Computed values

Q: What does r²SCAN give for tetragonal La5Ag4Ga (P4/mmm)?
A: The inverse volume compressibility is 54.6 GPa.

Task: estimate the r²SCAN result for orthorhombic La4PdGa3 (Pmm2).
Answer: inverse volume compressibility 53.4 GPa

Task: estimate the r²SCAN result for orthorhombic YCuSnSe2S (Cmcm).
Answer: inverse volume compressibility 58.8 GPa

Q: What does r²SCAN give for BaV2TeO8 (P21/c)?
A: The inverse volume compressibility is 38.1 GPa.

Q: What does r²SCAN give for cubic HfNbRu2 (Fm-3m)?
A: The inverse volume compressibility is 220 GPa.